* CaHf₂O₆Pb [Amm2]: PBEsol unit cell volume 267.4 Å³, number of formula units Z 2, volume per atom 13.37 Å³
* C₈H₂₄F₆N₂Tc [R3̄]: r2SCAN+rVV10 unit cell volume (hexagonal axes, 123 atoms) 1047 Å³, volume per atom 8.510 Å³
* Nb2VC3 [P4/mmm]: r²SCAN unit cell volume (12 atoms) 127.1 Å³, volume per atom 10.59 Å³
* Co₂NiPt [Pmmm]: EAM (force field) unit cell volume 47.09 Å³, number of atoms in the cell 4
* AlIn2GaTe3Se [Immm]: r²SCAN unit cell volume 429.5 Å³, number of atoms in the cell 16, volume per atom 26.85 Å³
* Cd3Zn3Te4Se2 [Cm]: r²SCAN unit cell volume (24 atoms) 711.9 Å³
* wurtzite InSb [P63mc]: PBEsol+D3(BJ) unit cell volume (4 atoms) 132.8 Å³, volume per atom 33.21 Å³
* A15 PdTi₃: r²SCAN unit cell volume 128.3 Å³, number of formula units Z 2
* Cu₃Pt₅ [P4/mmm]: HSEsol unit cell volume (8 atoms) 108.8 Å³, volume per atom 13.60 Å³
* As₂Hg [C2/m]: rev-vdW-DF2 unit cell volume 148.7 Å³, number of formula units Z 2, volume per atom 24.78 Å³
* La3YO6 [Cm]: BLYP+D3(BJ)-ATM unit cell volume (20 atoms) 315.3 Å³
* 6H-SiC [P63mc]: AM05 unit cell volume 125.3 Å³, number of atoms in the cell 12
* SZn [R3m]: B3LYP unit cell volume (hexagonal axes, Z = 15) 623.1 Å³, volume per atom 20.77 Å³
* CoInSn [P4/mbm]: r2SCAN+rVV10 unit cell volume 217.9 Å³, number of atoms in the cell 12, volume per atom 18.16 Å³
* L10 NiPd [P4/mmm]: mBEEF (remark: doubtful) unit cell volume 26.01 Å³, number of atoms in the cell 2
* CoFe2O4 [Fd-3m]: PBEsol unit cell volume (Z = 8) 515.2 Å³